DFT results

silver bismuth ditelluride (AgBiTe2) (space group R-3m, rhombohedral)
functional: DFT-HSE06
calculated band-gap energy: 0.36 eV
lab value: AgBiTe2 (rocksalt (B1), Fm-3m): band gap 0.3 eV

CdCs2O2 (space group I4/mmm, tetragonal)
functional: r2SCAN+rVV10
calculated band-gap energy: 2.11 eV

GaInO3 (space group Cm, monoclinic)
functional: DFT (LDA)
conduction-band effective mass: 0.17 mₑ

F5Hg2OTa (space group P1, triclinic)
functional: DFT-HSE06
calculated minimum direct band gap: 4.33 eV

K5Na7O6 (space group C2, monoclinic)
functional: DFT-HSE06
calculated band-gap energy: 3.26 eV

cubic zinc(II) selenide
functional: DFT-PBE
reciprocal of the direction-averaged inverse hole effective mass: 0.234 mₑ
lab value: hole mass 0.6 m_e (density-of-states)

ordered Mg0.5Zn0.5Te (space group P-4m2, tetragonal)
functional: RPBE
calculated band-gap energy: 1.77 eV

Cs2NiO3 (space group Immm, orthorhombic)
functional: DFT-r2SCAN
formation enthalpy: -1.10 eV/atom

Mg2OsSi (space group P63/mmc, hexagonal)
functional: DFT-r2SCAN
V/N: 16.8 Å³/atom

Ag3AuTe2 (space group P-1)
functional: r2SCAN+rVV10
calculated density: 9.13 g/cm3
energy relative to competing phases: 30 meV per atom
cohesive energy: 3.10 eV/atom
lab value: Ag3AuTe2 (petzite, I4132): density 8.92 g/cm³

YSc4N5 (space group I4/m), +2% biaxial strain in the (110) plane
functional: PET-MAD-S 1.6 (machine-learned potential)
lowest optical phonon frequency at Γ (imaginary shown as negative): 188.4 cm^-1

AgMoO6P (space group C2, monoclinic)
functional: DFT-r2SCAN
calculated band-gap energy: 1.69 eV